Simulation summary

Compound & Space group & System & Theory & Remark & Result & measured \\
\hline
TeO2 & P-1 & holes & r2SCAN+SOC & - & thermopower S with 1e+18 carriers/cm³ at room temperature 710 μV K⁻¹; thermopower S with 1e+19 carriers/cm³ at room temperature 512 μV K⁻¹; thermopower S with 1e+20 carriers/cm³ at room temperature 317 μV K⁻¹; thermopower S with 1e+21 carriers/cm³ at room temperature 136 μV K⁻¹ & - \\
C32H36N2 & P-1 & - & r2SCAN+rVV10 & - & C11 15.8 GPa; C12 9.7 GPa; C13 7.7 GPa; C22 15.6 GPa; C23 8.6 GPa; C33 30.9 GPa & - \\
orthorhombic CuRbS3Zr & Cmcm & no spin & r2SCAN & - & shear modulus 28.8 GPa; modulus of elasticity in tension 70.8 GPa & - \\
sillenite Bi12O20Si & - & - & HSE06 & - & computed smallest direct band-gap energy E_g,dir 3.90 eV; computed band gap including spin-orbit coupling 3.23 eV & band gap 3.25 eV (298 K) \\
monoclinic CaSr5Te6 & C2/m & (10-1) surface, outermost layer CaSr5Te6, subsurface CaSr5Te6, from the bulk band edges & r2SCAN+rVV10 & - & E_vac − E_VBM 4.68 eV & - \\
orthorhombic Fe6NiRh & Cmmm & - & r2SCAN & - & position of the reflectivity dip 390 nm; minimum reflectance of the dip 53 % & - \\
triclinic CaO20P4V4 & P-1 & - & r2SCAN+U & - & number of 3d electrons per vanadium atom in filled states 2.9; vanadium 3d band centre (filled states only, valence band top at zero) -4.53 eV; number of 3p electrons per phosphorus atom in filled states 1.0; phosphorus 3p band centre (filled states only, valence band top at zero) -6.62 eV; number of 2p electrons per oxygen atom in filled states 4.9; oxygen 2p band centre (filled states only, valence band top at zero) -4.18 eV & - \\
monoclinic BaClFMnO4P & P21/c & - & r2SCAN+U & - & number of 5p electrons per barium atom in filled states 6.0; barium 5p band centre (filled states only, valence band top at zero) -10.48 eV; number of 3d electrons per manganese atom in filled states 4.9; manganese 3d band centre (filled states only, valence band top at zero) -3.66 eV; number of 3p electrons per phosphorus atom in filled states 1.0; phosphorus 3p band centre (filled states only, valence band top at zero) -5.78 eV & - \\
monoclinic C6H8Cl2O4Pb2 & P21/c & - & r2SCAN+rVV10 & - & computed minimum vertical band gap in the presence of SOC 3.82 eV & - \\
orthorhombic ordered FrNa3Te1.5Se0.5 & Fmm2 & - & PBEsol & - & min. optical phonon freq. at Γ (imag. as negative) 29.28 1/cm; ⟨ε_∞⟩ 4.485; zero-frequency electronic refractive index (directional average) 2.118 & - \\
SrPd4In6 & P-6m2 & - & r2SCAN & - & product of resistivity and electron mean free path along the least favourable axis 21.8 ×10⁻¹⁶ Ω m² & - \\
orthorhombic Au2Sr & Imma & - & r2SCAN & - & ε_1 at 633 nm 2.4; imaginary part of the dielectric function at 633 nm 13 & - \\
trigonal CsIrTe2 & P-3m1 & - & PBEsol & - & mean atomic volume 30.2 Å³/atom & - \\
rock salt-type ZrC (001)/Ti (0001) interface & - & - & r2SCAN+rVV10 & this method failed its lab check & work of separation 3.47 J m-2; work of adhesion W_ad (at most 2γ_metal) 3.47 J m-2; equilibrium contact angle 64 degrees & - \\
SbSi/a-HfO2 stack & - & - & r2SCAN & a learned potential made the glass & Φ_m,vac (separated metal slab) 4.602 eV; unrelaxed interfacial separation energy per unit area 0.843 J m-2 & - \\
a-Hf18.18Si18.18N18.18O45.45 (at.%) & - & C_i center, mean over sites & HSE06 & this method failed its lab check in oxides; a learned potential made the glass & effective correlation energy U for charge state +2 2.16 eV; effective correlation energy U for charge state +1 -0.36 eV; effective correlation energy U for charge state 0 0.70 eV; effective correlation energy U for charge state -1 -0.18 eV; effective correlation energy U for charge state -2 1.73 eV & - \\
tetragonal InPS4 & I-4 & at 300 K & r2SCAN & - & a-axis lattice thermal conductivity of a single 100 nm grain 2.2 W/(m K); b-axis κ_ph within one 100 nm crystallite 2.2 W/(m K); c-axis lattice thermal conductivity of a single 100 nm grain 2.8 W/(m K) & - \\
monoclinic C24H8O6 & P21/c & - & r2SCAN+rVV10 & - & hole effective mass at 11° from [101] 3.2 mₑ; hole eff. mass (b direction) 5.3 mₑ; effective mass of holes at 25° to the a-axis 14 mₑ & - \\
trigonal MgN2Zn2 & P-3m1 & - & r2SCAN+SOC & The undoped crystal's own electrons and holes change the coefficient by 10 μV/K or more up to 10¹⁸ per cm³ at 600 K and up to 10¹⁹ at 900 K, and the second set's often at heavier doping and lower temperature too. Those values, of which some even have their sign reversed, hang on the gap, and on giving electrons and holes the same relaxation time. r2SCAN usually makes a gap too narrow. HSE06 gives these bands a gap of 1.45 eV & intrinsic S_aa(600 K) -392 μV K⁻¹; intrinsic S_aa(900 K) -246 μV K⁻¹; S_c (undoped, 600 K) -540 μV K⁻¹; S_c (undoped, 900 K) -365 μV K⁻¹ & - \\
LiMgIrSn & F-43m & - & r2SCAN+rVV10 & - & K_0 115 GPa & - \\
monoclinic CuHgO4P & C2/m & - & r2SCAN & - & V_zz at the Cu nucleus -8.67 ×10²¹ V/m²; asymmetry parameter of the electric field gradient at Cu 0.07; unsigned quadrupole coupling constant (QCC) of Cu 46.1 MHz; highest-frequency Cu NQR line 23.1 MHz; V_zz at the P nucleus 1.67 ×10²¹ V/m²; asymmetry parameter of the electric field gradient at P 0.55 & - \\
orthorhombic ordered Sn0.5Ge0.5Se & Pmc21 & - & r2SCAN+rVV10 & - & C44 21.9 GPa; C55 18.5 GPa; C66 36.2 GPa & - \\
SeZn & - & Al_Zn-V_Se associate & r2SCAN & - & metastable (2+/3+) charge transition level above the VBM 0.44 eV; metastable (1+/2+) charge transition level above the VBM 0.37 eV & - \\
orthorhombic ordered BeTe0.75Se0.25 & Amm2 & +2% biaxial strain in the (010) plane & HSE06 & - & min. optical phonon freq. at Γ (imag. as negative) 33.51 1/cm & - \\